Simulation summary

Y2ZrRh2 in Immm / r2SCAN / conventional cell volume (Z = 2) 221.5 Å³